Calculated properties

SCAN+rVV10 predicts that rhombohedral Cu5Cd2O7 [R3m, no. 160] has a mean density of states in a window of roughly ±0.4 eV centred on EF of 0.852 states/eV per atom.